Crystal  Symmetry  Theory  Volume per atom [A^3/atom]
Ag3CuRh2O6  C2/m  r2SCAN+U  12.4